Computed values

compound & space group & theory & remark & enthalpy of mixing ΔH$_{mix}$ from the Pm-3m end members WO$_{3}$ and WSe$_{3}$ [meV atom⁻¹] \\
\hline
tetragonal W$_{2}$SeO$_{5}$ & I4/mmm, #139 & DFT-r2SCAN & doubtful: the cell and its end members may not have kept one structure & 150.8 \\